Q: What does DFT (PBE) give for rock salt ZrN (space group Fm-3m, #225)?
A: The volume of the conventional unit cell is 96.95 Å³ and the number of atoms in the cell is 8.

Task: estimate the DFT (PBE) result for half-Heusler HfPtGe (space group F-43m).
Answer: volume of the conventional unit cell (Z = 4) 235.3 Å³ and volume per atom 19.61 Å³

Q: What does r2SCAN meta-GGA give for RuPt6Ni (space group P4/mmm, #123)?
A: The volume of the conventional unit cell is 117.8 Å³ and the number of atoms in the cell is 8.

Task: estimate the DFT (PBE) result for LiMnO2 (space group R-3m, #166).
Answer: volume of the conventional unit cell (hexagonal axes, Z = 3) 100.8 Å³

Q: What does MACE-MPA-0 (machine-learned potential) give for RuAl2 (space group I4/mmm)?
A: The volume of the conventional unit cell (Z = 2) is 82.72 Å³.

Task: estimate the HSE06 hybrid DFT result for Ga2(CN2)3 (space group R-3c, #167).
Answer: volume of the conventional unit cell (hexagonal axes, Z = 6) 759.7 Å³

Task: estimate the r2SCAN meta-GGA result for Hf5Zn4In (space group P4/mmm, #123).
Answer: volume of the conventional unit cell (Z = 1) 184.0 Å³

Task: estimate the HSE06 hybrid DFT result for Ba3SeO6 (space group R-3, #148).
Answer: volume of the conventional unit cell (hexagonal axes, 30 atoms) 470.7 Å³

Q: What does r2SCAN meta-GGA give for Tl2Mg12Cd4InAlSe18 (space group Pm, #6)?
A: The volume of the conventional unit cell is 1038 Å³ and the number of formula units Z is 1.

Q: What does DFT (PBE) give for MgV2O6 (space group C2/m, #12)?
A: The volume of the conventional unit cell (Z = 2) is 246.7 Å³.

Task: estimate the r2SCAN+D3(BJ) result for Sc2S2Se (space group R-3m).
Answer: volume of the conventional unit cell (hexagonal axes) 334.1 Å³ and number of formula units Z 3

Task: estimate the DFT (PBE) result for AuGaPAs (space group Pm).
Answer: volume of the conventional unit cell (12 atoms) 270.3 Å³